Calculated properties

When Mo2S5Te3Zr2 in P3m1, #156 is calculated with r²SCAN+rVV10, the volume is 22.8 Å³/atom.